r²SCAN+rVV10 with HSE06 band edges gives an O substitutional on As (O_As) in AgGa2AsSe2 (I-4m2, No. 119) (Δμ at the growth limit of lowest defect ΔHf) a defect formation energy of the +1 charge state for EF at the valence band edge of 1.62 eV, a defect formation energy of the 0 charge state for EF at the valence band edge of 2.51 eV and a defect formation energy of the -1 charge state for EF at the valence band edge of 2.79 eV.
r²SCAN + SOC gives Sr2AlSiP (P2_1/m, No. 11) (remark: The undoped crystal's own electrons and holes change the coefficient by 10 μV/K or more up to 10¹⁸ per cm³ at 600 K and up to 10¹⁹ at 900 K, and the second set's often at heavier doping and lower temperature too. Those values hang on the gap, and on giving electrons and holes the same relaxation time. r2SCAN usually makes a gap too narrow. HSE06 gives these bands a gap of 0.73 eV) a Seebeck coefficient S of the undoped material in its most conductive direction at 300 K of 364 μV/K, a Seebeck coefficient S of the undoped material in its most conductive direction at 600 K of 198 μV/K, a Seebeck coefficient S of the undoped material in its most conductive direction at 900 K of 128 μV/K, an undoped Seebeck coefficient along the second-best conducting direction at 300 K of -481 μV/K, an undoped Seebeck coefficient along the second-best conducting direction at 600 K of -274 μV/K and an undoped Seebeck coefficient along the second-best conducting direction at 900 K of -193 μV/K.
r²SCAN+U gives NiReF6 (R-3, No. 148) a magnitude of the spin contribution to the nickel magnetic moment in the presence of SOC of 1.73 Bohr magnetons, a magnitude of the spin contribution to the rhenium magnetic moment in the presence of SOC of 1.44 Bohr magnetons and a total ms (with SOC) of 0.94 μB per formula unit.
r2SCAN predicts that Tl2Te3O7 (P-1, No. 2) (temperature: 300 K) has a κph of 0.61 W/mK, an isotopically pure κph of 0.61 W/mK, a lattice thermal conductivity of a polycrystal with 100 nm grains of 0.58 W/mK, a lattice thermal diffusivity of 0.33 mm²/s, a heat capacity at constant volume (Cv) of 1.85 MJ/(m³ K) and a heat-capacity-weighted anharmonic linewidth-to-frequency ratio in percent of 6.3.
r²SCAN+U predicts that CeB4O6(OH)2Cl (Cc, No. 9) has a √⟨u_a²⟩ of B at 298 K of 0.067 Å, an rms displacement of B along the b axis at 298 K of 0.066 Å, a square root of the c-axis mean-square displacement (MSD) of B at 298 K of 0.089 Å, a √⟨u_a²⟩ of O at 298 K of 0.080 Å, an rms displacement of O along the b axis at 298 K of 0.077 Å and a square root of the c-axis mean-square displacement (MSD) of O at 298 K of 0.103 Å.
PBE0 gives an In–Li defect pair (In_Ga–Li_Ga) in monoclinic gallium oxide a pair binding energy (positive = bound) for In_Ga^{×} + Li_Ga^{×} ⇌ (In_Ga-Li_Ga)^{×} of 0.09 eV, a pair binding energy (positive = bound) for In_Ga^{×} + Li_Ga′ ⇌ (In_Ga-Li_Ga)′ of 0.07 eV and a pair binding energy (positive = bound) for In_Ga^{×} + Li_Ga′′ ⇌ (In_Ga-Li_Ga)′′ of 0.00 eV.
RS-DDH predicts that BaLa2SnO6 (R3, No. 146) (+3% strain along the [0001] axis, no transverse cell relaxation) has a calculated minimum direct band gap of 5.596 eV.
r2SCAN predicts that Ca6HfO8 (Fm-3m) has a specific heat c at T = 300 K of 0.572 J/(g K).
r2SCAN predicts that Pt2CuAg (R3m, No. 160) has a real permittivity ε′ at 633 nm of -9.7 and an Im(ε) at 633 nm of 17.
r2SCAN predicts that CeZn2Ga2 (I4/mmm, No. 139) has a magnitude of the Ga quadrupole coupling constant of 29.7 MHz and a highest Ga NQR frequency of 14.8 MHz.
r2SCAN gives InHCl (I4/mmm) (at 2 GPa) a softest optical mode frequency at q = 0 (negative if unstable) of 32.24 cm⁻¹.
r2SCAN predicts that a NiSi64(111) slab (P-43m, No. 215) (top layer 16 Si, then 16 Si, 16 Si, 16 Si and Ni, from the bulk band edges) has a surface ionization potential (IP) of 5.20 eV.
r²SCAN with HSE06 band edges predicts that Na on K's site in beta-K2CO3 (C2/c) (site 4a at 0 0 0, in the growth that favours it most) has a defect formation energy of the +1 charge state for EF at the valence band edge of -1.18 eV, a defect formation energy of the 0 charge state for EF at the valence band edge of -0.04 eV, a defect formation energy of the -1 charge state for EF at the valence band edge of 5.88 eV and a defect formation energy of the -2 charge state for EF at the valence band edge of 12.35 eV.
r2SCAN predicts that the (011) surface of Y4Al2O9 (P21/c) (ending in O over O and Al, from the bulk band edges) has a surface EA of 1.38 eV.
isotropic Eliashberg theory in r²SCAN gives RbRhP (P4/nmm) a Tc (iso. Eliashberg, r2SCAN, incl. any SOC correction) of 0.0 K.
r2SCAN gives MgAu2F8 (P2_1/c, No. 14) (temperature: 300 K) a phonon frequency at which cumulative κ_lat reaches 50% of the total of 33 cm⁻¹ and a phonon frequency at which cumulative κ_lat reaches 90% of the total of 136 cm⁻¹.
r2SCAN gives Sc6RuCu5 (Cmmm, No. 65) a ħω_p (intraband, unscreened) of 4.56 eV, a lowest bare plasma energy over all polarisations of 4.24 eV, an energy of the lowest-lying plasmon of 12.93 eV, a solar absorptance αs (opaque) of 41 %, a daylight transmittance of a 10 nm film of 39 % and a spectral width of the hyperbolic regime of 0.00 eV.
r2SCAN gives Gd4Zr3O12 (P-1) (at 600 K) a cubic force at classical thermal amplitudes (% of harmonic) of 20, a percentage share of four-phonon interactions in the scattering of heat-conducting phonons of 7 and a percentage of κ_lat carried by phonon coherences of 22.
r2SCAN gives Mg2NiSn2 (I41/amd) a D(EF) of 0.40 per eV per atom.
r²SCAN+rVV10 predicts that C6H8BrN3O2 (P2_1/c, No. 14) has an electric field gradient Vzz at Br of 69.7 ×10²¹ V/m², an EFG asymmetry (Br) of 0.05, a magnitude of the Br quadrupole coupling constant of 520 MHz and a highest Br NQR frequency of 260 MHz.
r2SCAN predicts that a Fe2RuBe2Si3(110) slab (P4/mmm, No. 123) (nonmagnetic calculation) has an E_surf of 1.89 J m-2.
r²SCAN+rVV10 gives Im-3m K(111) on R-3m CdCl2(0001) a minimum interfacial distance of 3.10 Å and an interface dipole barrier of -1.58 eV.
r2SCAN predicts that RaBi6O4(PO4)4 (P-1, No. 2) has an E above hull of 0.0 meV atom⁻¹, an E_coh per atom of 4.83 eV per atom, a volumetric mass density of 7.24 g cm⁻³ and a ΔHf (incl. SOC) of -1.977 eV per atom.
r²SCAN+U predicts that Ca2MnCrO6 (P-1, No. 2) has a paramagnetic Curie–Weiss temperature of -71 K.
PET-OMat-S (machine-learned potential) gives the (100) surface of RuCo2CuAl4 (I4/mmm) (9.8 Å film) an E_surf of 1.91 J m-2.
r2SCAN predicts that Sc3Pt2AuIn3 (P-62m, No. 189) has an average net Bader charge per Sc atom of 1.62 e, an average net Bader charge per Pt atom of -1.86 e, an average net Bader charge per Au atom of -1.39 e and an average net Bader charge per In atom of 0.08 e.
DD-RSH-CAM predicts that a S vacancy defect (v_S) in AcSF (P4/nmm, No. 129) (remark: further charges may be stable) has a (1+/2+) defect level above the top of the valence band of 2.96 eV and a (1+/2+) defect level below the bottom of the conduction band of 0.62 eV.
r2SCAN gives CoNiPd2 (P4/mmm, No. 123) an interband ε2 at 0.5 eV of 38, an interband ε2 at 0.75 eV of 37, an interband ε2 at 1 eV of 32, an interband ε2 at 1.25 eV of 29, an interband ε2 at 1.5 eV of 27 and an interband ε2 at 2 eV of 23.
r²SCAN+U predicts that Mg5Ti13O30 (Cm, No. 8) has a NV (300 K) of 4e+20 cm^-3 and a separation of the two highest valence bands in the VBM spin channel of 0.00 eV.
r²SCAN+rVV10 predicts that KGaZrBr6 (P-31c, No. 163) has an ab-plane hole mass of 7.0 mₑ and a hole mass parallel to the c-axis of 18 mₑ.
r²SCAN+rVV10 with HSE06 band edges predicts that Ta(100) [Im-3m] deposited on ZnSiN2(010) [Pna2_1] (remark: this method failed a lab check: a barrier's change between two metals on one substrate) has an Ec − EF at the interface of 2.07 eV and an EF − Ev at the interface of 2.81 eV.
r2SCAN gives Ba4Tc6O19 (I23, No. 197) (remark: the magnetic order is undecided) a net magnetization of 0.00 μ_B/atom.